Simulation summary

compound, space group, functional, remark, relative energy E_rel (reference: P312 ordering) [meV/atom]
PtLaSbO6, P-31c, revM06, doubtful: it includes the strain energy of another functional's geometry, -0.095